| crystal | symmetry | case | functional | remark | result |
|---|---|---|---|---|---|
| Zr3Co7Ni2 | R-3m | - | r²SCAN | - | magnetic moment per atom 0.7 μB per atom |
| MgSnCl6 | R-3 | - | PET-MAD-S 1.6 (machine-learned potential) | - | lowest Γ-point phonon frequency excluding acoustic modes (imaginary reported as negative) 97.93 1/cm |
| La2RhZnC | P4/mmm | - | vdW-DF2 | - | mean atomic volume 24 A^3/atom |
| enargite-type Cu3PSe4(010)/rhombohedral BaSnF6(11-20) interface | - | - | r2SCAN+rVV10 with HSE06 band edges | - | valence band discontinuity ΔEv (positive if higher in Cu3PSe4) 5.75 eV; conduction band discontinuity ΔEc (positive if higher in Cu3PSe4) -0.931 eV |
| Al2MgO4 spinel | - | magnesium interstitial, growth conditions giving the lowest defect formation energy | r2SCAN with HSE06 band edges | further charges may be stable | defect formation energy E^f for a mid-gap Fermi level 1.44 eV |
| AuRbTe(11-20) surface | #194 | slab thickness = 7.0 Å | PET-OMat-S (machine-learned potential) | - | γ_surf 0.1 J/m2 |
| BeTe2Zn | #160 | - | r2SCAN+rVV10 | - | in-plane electron effective mass m*ab 0.46 m_0; electron effective mass along c 0.23 m_0 |
| AgAsCa | #189 | - | r2SCAN + SOC | The undoped crystal's own electrons and holes change the coefficient by 10 μV/K or more up to 10¹⁸ per cm³ at 300 K, up to 10¹⁹ at 600 K and up to 10¹⁹ at 900 K, and the second set's often at heavier doping and lower temperature too. Those values hang on the gap, and on giving electrons and holes the same relaxation time. r2SCAN usually makes a gap too narrow. HSE06 gives these bands a gap of 0.07 eV | intrinsic conductivity per unit relaxation time (σ/τ) at T = 300 K 0.77 ×10¹⁸ per Ω m s; intrinsic conductivity per unit relaxation time (σ/τ) at T = 600 K 2.4 ×10¹⁸ per Ω m s; intrinsic conductivity per unit relaxation time (σ/τ) at T = 900 K 4.0 ×10¹⁸ per Ω m s |
| K3PaS8 | #121 | - | r2SCAN+rVV10 | - | density-of-states mass of conduction electrons 18 m_0; NC (300 K) 1.9e+21 per cm³; energy separation to the next conduction band 0.00 eV; hole effective mass mh* 1.4 m_0; density of states effective mass of holes 2.2 m_0; VB effective density of states at 300 K 8.2e+19 per cm³ |
| TiHf3SSe7 | P3m1 | - | HSE06+D3(BJ) | - | mean atomic volume 22 A^3/atom |
| Ag2F9K3Pd | #164 | - | r²SCAN | - | nearest-neighbour Pd–F distance 2.00 Å; nearest-neighbour Ag–F distance 2.23 Å; nearest-neighbour K–F distance 2.77 Å |
| Al6C3N2 | #166 | nitrogen-on-aluminum antisite defect, 6c site (0, 0, 0.19), most favorable growth conditions for this defect | r2SCAN with HSE06 band edges | further charges may be stable | defect formation energy at the valence band maximum (q = +2) 6.14 eV; defect formation energy at the valence band maximum (q = +1) 6.11 eV |